{"formula": "Cr₉Fe₃SrO₁₉", "sg": "P6₃/mmc", "xc": "HSE06", "calculated direct band gap [eV]": 1.84}
{"formula": "K2Pb(CO3)2", "sg": "R-3m", "xc": "r2SCAN", "calculated direct band gap [eV]": 3.95, "calculated electronic band gap E_g with SOC included [eV]": 3.26}
{"formula": "Al₂Zn₅S₈", "sg": "I-4m2", "xc": "HSE06", "calculated direct band gap [eV]": 3.55, "calculated electronic band gap E_g with SOC included [eV]": 3.54}
{"formula": "Ba2Te7O16", "sg": "P1", "xc": "HSE06", "calculated direct band gap [eV]": 4.16, "calculated electronic band gap E_g with SOC included [eV]": 4.01}
{"formula": "PtFr₂F₆", "sg": "P-3m1", "xc": "HSE06", "calculated direct band gap [eV]": 4.97, "calculated electronic band gap E_g with SOC included [eV]": 4.70, "calculated smallest direct gap including spin–orbit coupling (SOC) [eV]": 4.73}
{"formula": "UCuI₆", "sg": "C2", "xc": "r²SCAN+U+rVV10", "calculated direct band gap [eV]": 0.89, "calculated electronic band gap E_g with SOC included [eV]": 0.85}
{"formula": "C₁₈H₁₈N₄O₁₀S₂", "sg": "P-1", "xc": "HSE06", "calculated direct band gap [eV]": 3.44, "calculated electronic band gap E_g with SOC included [eV]": 3.43}
{"formula": "C₁₂H₁₂DyNaO₁₂", "sg": "C222₁", "xc": "HSE06", "remark": "4f levels left out", "calculated direct band gap [eV]": 3.77}
{"formula": "CuAlSnSe4", "sg": "I-4", "xc": "HSE06", "calculated direct band gap [eV]": 1.59, "calculated electronic band gap E_g with SOC included [eV]": 1.51, "calculated smallest direct gap including spin–orbit coupling (SOC) [eV]": 1.51, "experiment": "CuAlSnSe4 (tetragonal): band gap 1.9 eV"}
{"formula": "ordered As₂TeS₂", "sg": "I4₁/amd", "xc": "r²SCAN+rVV10", "calculated direct band gap [eV]": 1.37}
{"formula": "Li2Ba2CeO5", "sg": "C2/m", "xc": "HSE06", "calculated direct band gap [eV]": 4.09, "calculated electronic band gap E_g with SOC included [eV]": 3.96}
{"formula": "CsNpCl6", "sg": "R-3m", "xc": "HSE06", "calculated direct band gap [eV]": 2.76}
{"formula": "C₂₀H₁₀F₆", "sg": "C2/c", "xc": "HSE06", "calculated direct band gap [eV]": 2.96, "calculated electronic band gap E_g with SOC included [eV]": 2.92}
{"formula": "Cu₃Ge₅P₆", "sg": "I-43m", "xc": "HSE06", "calculated direct band gap [eV]": 1.13}
{"formula": "AmEuSr₂O₆", "sg": "P2₁/c", "xc": "r2SCAN", "calculated direct band gap [eV]": 0.42, "calculated electronic band gap E_g with SOC included [eV]": 0.06}
{"formula": "In₂CaP₂", "sg": "P6₃/mmc", "xc": "HSE06", "calculated direct band gap [eV]": 1.34, "calculated electronic band gap E_g with SOC included [eV]": 1.16}
{"formula": "ReSi₁₈N₃₀H₁₁", "sg": "P1", "xc": "HSE06", "calculated direct band gap [eV]": 1.71}
{"formula": "Y2RuO6", "sg": "P212121", "xc": "r2SCAN", "calculated direct band gap [eV]": 0.61}
{"formula": "Be₂MgO₃", "sg": "Pbcn", "xc": "HSE06", "calculated direct band gap [eV]": 6.99, "density ρ [g cm⁻³]": 3.07, "energy relative to competing phases [meV per atom]": 58}
{"formula": "CaCsAs", "sg": "P4/nmm", "xc": "HSE06", "calculated direct band gap [eV]": 2.52, "calculated electronic band gap E_g with SOC included [eV]": 2.27}
{"formula": "Rh₂ZnSe₄", "sg": "Fd-3m", "xc": "HSE06", "calculated direct band gap [eV]": 1.51, "calculated electronic band gap E_g with SOC included [eV]": 1.27}
{"formula": "CaB8O11(OH)4", "sg": "P21", "xc": "r2SCAN", "calculated direct band gap [eV]": 6.10}
{"formula": "SnMgLa₂O₆", "sg": "R-3", "xc": "HSE06", "calculated direct band gap [eV]": 6.10, "calculated electronic band gap E_g with SOC included [eV]": 5.99, "calculated smallest direct gap including spin–orbit coupling (SOC) [eV]": 6.09}
{"formula": "C₁₈H₂₀N₆O₆", "sg": "P-1", "xc": "r²SCAN+rVV10", "calculated direct band gap [eV]": 3.28}
{"formula": "Pb4Y3BiO14", "sg": "R-3m", "xc": "HSE06", "calculated direct band gap [eV]": 2.61, "calculated electronic band gap E_g with SOC included [eV]": 2.46, "calculated smallest direct gap including spin–orbit coupling (SOC) [eV]": 2.58}
{"formula": "Na3Co2MnO6", "sg": "C2/m", "xc": "HSE06", "calculated direct band gap [eV]": 2.82}
{"formula": "CsLiPbCl4", "sg": "P21/m", "xc": "HSE06", "calculated direct band gap [eV]": 5.06, "calculated electronic band gap E_g with SOC included [eV]": 4.34, "calculated smallest direct gap including spin–orbit coupling (SOC) [eV]": 4.44}
{"formula": "La₂S₅", "sg": "Immm", "xc": "r²SCAN+rVV10", "calculated direct band gap [eV]": 1.36}
{"formula": "ReCdSr₂O₆", "sg": "C2/m", "xc": "r2SCAN", "calculated direct band gap [eV]": 0.29, "calculated electronic band gap E_g with SOC included [eV]": 0.21}
{"formula": "C₁₂H₂₄Al₂F₁₂N₂₄Zn₃", "sg": "R-3", "xc": "HSE06", "calculated direct band gap [eV]": 5.62, "calculated electronic band gap E_g with SOC included [eV]": 5.60}
{"formula": "BaHBr (barium hydride bromide)", "sg": "P4/nmm", "xc": "HSE06", "calculated direct band gap [eV]": 4.10, "calculated electronic band gap E_g with SOC included [eV]": 4.08}
{"formula": "double perovskite MnCoNd₂O₆", "xc": "HSE06", "remark": "4f levels left out", "calculated direct band gap [eV]": 3.00}